First-principles data

* Cs5TaO4F2 (Amm2): DFT-HSE06 calculated band gap 5.14 eV
* RbGdMnO3 (Cmcm): DFT-HSE06 size of the largest magnetic moment inside any gadolinium atomic sphere 6.87 Bohr magnetons, size of the largest magnetic moment inside any manganese atomic sphere 3.82 Bohr magnetons, size of the largest magnetic moment inside any oxygen atomic sphere 0.14 Bohr magnetons
* Fr₂GeCl₄ (I4/mmm): r2SCAN+rVV10 cell volume per atom 34.2 Å3/atom
* Y6GeAs2S3 (C2/m): DFT-r2SCAN orbital-resolved DOS at EF for Y 4d (eV⁻¹ per Y atom) 0.41, orbital-resolved DOS at EF for Ge 4s (eV⁻¹ per Ge atom) 0.002, orbital-resolved DOS at EF for Ge 4p (eV⁻¹ per Ge atom) 0.12, orbital-resolved DOS at EF for As 4s (eV⁻¹ per As atom) 0.002, orbital-resolved DOS at EF for As 4p (eV⁻¹ per As atom) 0.073, orbital-resolved DOS at EF for S 3p (eV⁻¹ per S atom) 0.053
* langbeinite-type K₂Zn₂(SO₄)₃: DFT-r2SCAN modulus of rigidity (G) 31.8 GPa, Young's modulus of elasticity 81.5 GPa, Poisson's ratio 0.28, ρ 3.38 g/cm³, bulk modulus of elasticity 61.5 GPa, AU 0.03
* HfAu2 (I4/mmm): DFT-PBEsol electronic density of states near the Fermi level (within about 0.2 eV) 0.485 states/eV per atom, average vF 3.034 10⁵ m/s, VRH shear modulus G 39.51 GPa, Young's modulus (Voigt–Reuss–Hill average) 110.4 GPa, C11 191.9 GPa, C12 186.7 GPa
* FeRh2Ir9 (P4/mmm): DFT-r2SCAN largest spin magnetic moment in an atom-centered sphere 3.19 Bohr magnetons
* Sr₂GeO₄ (P2₁/c), hole transport: r2SCAN+SOC (remark: The holes are so heavy that they may hop rather than move in bands, which the calculation assumes) absolute Seebeck coefficient S(T = 900 K) at doping level N = 1e+18 cm⁻³ 840 μV/K, absolute Seebeck coefficient S(T = 900 K) at doping level N = 1e+19 cm⁻³ 641 μV/K, absolute Seebeck coefficient S(T = 900 K) at doping level N = 1e+20 cm⁻³ 443 μV/K, absolute Seebeck coefficient S(T = 900 K) at doping level N = 1e+21 cm⁻³ 244 μV/K